Simulation summary

amorphous Sn38Ga26In20Zn16 oxide was studied in r2SCAN+rVV10 (remark: a learned potential made the glass), where its ε_∞ equals 4.19 and its ε(0) equals 16.0.
Si substituting for Al (next to 8 Al, 1 Mo, 1 Ti and 2 W) in TiWMoAl9 [Fmm2] (1 in 27) was studied in rev-vdW-DF2 (remark: doubtful: it includes the strain energy of another functional's geometry), where its energy of substitution equals 0.63 eV.
A substitutional Nb impurity at the Zr site in orthorhombic perovskite calcium zirconium sulfide was studied in HSE06, where its donor level (0/1+) above E_v equals 1.28 eV, its donor level (0/1+) below E_c equals 0.75 eV, its acceptor level (1−/0) above E_v equals 1.71 eV and its acceptor level (1−/0) below E_c equals 0.32 eV.
Within PET-MAD-S 1.6 (machine-learned potential), Pb2ZnSnS4 [Pmm2] is found to have an E_form of -0.57 eV per atom.
YbRhGe [Pnma] was studied in r2SCAN, where its ρλ along the worst axis equals 26.4 ×10⁻¹⁶ Ω m².
Mg2Cu [I4/mcm] was studied in r2SCAN, where its B_0 equals 60 GPa.
Within r2SCAN+rVV10 with HSE06 band edges, cubic C(110)/cubic La2Hf2O7(110) is found to have a valence band offset ΔE_v (positive if lower in the substrate) of 1.35 eV and a conduction band offset ΔE_c (positive if lower in the substrate) of 0.75 eV.
Within r2SCAN, iron monosilicide [P6_3/mmc] is found to have a V/N of 15.9 Å³/atom.
A neutral missing As atom (next to 2 Ga and 2 In) in In7GaP6As2 [Pm] (32-atom cell, from the pure elements) was studied in r2SCAN+D4, where its formation energy equals 2.99 eV.
La2Bi2Ti3O12 [I4/mmm] was studied in r2SCAN shifted to the HSE06 gap, where its ordinary refractive index at 589 nm equals 2.38 and its index of refraction along c at a wavelength of 589 nm equals 2.35.
Within PBEsol, Hg2MgSTe2 [I-4m2] (+1% biaxial strain in the (110) plane) is found to have a V/N of 31.1 Å³/atom.
A H interstitial in Sb2AsS2 [C2/m] (in the growth that favours it most) was studied in r2SCAN+rVV10 with HSE06 band edges, where its formation energy (E_F = E_g/2) equals 1.22 eV.
Mg14NiSn [P-6m2] was studied in r2SCAN, where its ε″ (interband, 3 eV) equals 5.3 and its ε″ (interband, 5 eV) equals 1.0.
Zr2Sn [P63/mmc] was studied in r2SCAN (remark: metallic, and in good metals electrons carry most of the heat), where its B/G ratio equals 1.90, its longitudinal acoustic velocity equals 5.04 km s⁻¹, its transverse sound velocity equals 2.80 km s⁻¹, its v_m equals 3.12 km s⁻¹, its Θ_D equals 331 K and its minimum lattice thermal conductivity equals 0.75 W/m-K.
sodium bismuth titanate [C2/c] was studied in HSE06, where its E_form equals -2.49 eV per atom.
Electrons in Si2TeSe3 [Cm] was studied in r2SCAN + SOC, where its maximum power factor per unit relaxation time (PF/τ) at 300 K equals 3.6 ×10¹⁰ W/(m K² s), its maximum power factor per unit relaxation time (PF/τ) at 600 K equals 13 ×10¹⁰ W/(m K² s) and its maximum power factor per unit relaxation time (PF/τ) at 900 K equals 24 ×10¹⁰ W/(m K² s).
Nb6IrPt [Pm-3] was studied in r2SCAN, where its optical reflectivity R at 450 nm equals 67 %, its optical reflectivity R at 550 nm equals 66 %, its optical reflectivity R at 633 nm equals 67 % and its optical reflectivity R at 650 nm equals 67 %.
Within r2SCAN, NbAl2 [Cmmm] is found to have a closest Al–Al contact distance of 2.69 Å and a minimum niobium–aluminum bond distance d_min of 2.71 Å.
Within r2SCAN, Zr2RhIr [Cmcm] is found to have a L* (CIELAB colour) of 76, a colour parameter a* of 1, a b* coordinate in CIELAB colour space of 4 and a chroma C* of 5.
A substitutional F impurity at the O site in C5H5AgClN3O3 [P2_12_12] (site 4c at 0.13 0.4 0.53) was studied in r2SCAN+rVV10 with HSE06 band edges, where its number of unpaired spins in charge state +1 equals 0.00, its number of unpaired spins in charge state 0 equals 1 and its number of unpaired spins in charge state -1 equals 0.00.
MnFeCo6Ga4 [Cmmm] (1 + 1 superlattice) was studied in PBEsol, where its magnetization M equals 0.78 μB per atom.
Within r2SCAN, V4AlC3 MAX phase [P6_3/mmc] is found to have a B_0 of 232 GPa.
bismuth germanate [I-43d] was studied in r2SCAN (remark: signs depend on the cell's orientation), where its bare electronic contribution to r41 equals -0.42 pm/V.
Within r2SCAN, half-Heusler DyNiBi (at 300 K) is found to have a size of cubic forces relative to harmonic forces in per cent for classical thermal motion of 15, a 100 × τ_4ph⁻¹/τ_total⁻¹ for heat-carrying modes of 7 and a Wigner coherence term as a percentage of total κ_L of 1.